Ni(H2PO2)2·6H2O (C2/c, monoclinic) by r²SCAN+rVV10 => magnetic moment per formula unit 2.00 μB